Sc3Ge (P4_2/n) was studied in r²SCAN, where its net moment equals 0.37 μB per atom.
Within PET-OMat-S (machine-learned potential), ordered Sn0.4Ge0.6Se0.4Te0.4S0.2 (Cm) is found to have a volume of 27.2 Å³ per atom.
MnFeSi (P-62m) was studied in r²SCAN (remark: without LO-TO splitting), where its top optical phonon equals 421 cm⁻¹.
Within HSE06, GaCrBr2F (P4/mmm) is found to have a calculated band gap of 0.65 eV.